Simulation summary

Formula  Space group  Theory  Result
NaCl-type copper(I) chloride  -  DFT-PBE  unit cell volume (8 atoms) 136.4 Å³
SrTaIr2Al  I-4m2  DFT-PBEsol  unit cell volume (10 atoms) 197.3 Å³; volume per atom 19.73 Å³
Ru2AsSe  Pmm2  DFT-r2SCAN  unit cell volume (4 atoms) 66.40 Å³; volume per atom 16.60 Å³
In4Sn  R-3m  r2SCAN+rVV10  unit cell volume (hexagonal axes) 781.2 Å³; number of formula units Z 6